Computed values

formula & symmetry & method & result \\
\hline
orthorhombic Ba₃Ga₂SnGe (barium gallium tin germanide) & Imm2 & r²SCAN & hull distance 9 meV/atom; cohesive energy 3.40 eV atom⁻¹; total density of states (TDOS) at E_F 0.32 per eV per atom; unrenormalised electronic heat capacity coefficient 5.32 mJ/(mol K²); density 5.31 g/cm^3; SOC-corrected formation energy -0.702 eV atom⁻¹ \\
monoclinic La₂CuIrO₆ (lanthanum copper iridium oxide) & P2₁/m & r2SCAN+U & hull distance 18 meV/atom; total density of states (TDOS) at E_F 0.15 per eV per atom; unrenormalised electronic heat capacity coefficient 3.5 mJ/(mol K²); density 8.35 g/cm^3; SOC-corrected formation energy -2.400 eV atom⁻¹ \\
orthorhombic intermetallic Hf₄PtCu & Cmmm & r²SCAN & hull distance 20 meV/atom; cohesive energy 6.32 eV atom⁻¹; total density of states (TDOS) at E_F 0.60 per eV per atom; unrenormalised electronic heat capacity coefficient 8.46 mJ/(mol K²); density 14.17 g/cm^3; SOC-corrected formation energy -0.480 eV atom⁻¹ \\
rhombohedral intermetallic Sc₄Rh₂CuAg & R3̄m & r²SCAN & hull distance 32 meV/atom; cohesive energy 4.86 eV atom⁻¹; total density of states (TDOS) at E_F 0.61 per eV per atom; unrenormalised electronic heat capacity coefficient 11.52 mJ/(mol K²); density 6.62 g/cm^3 \\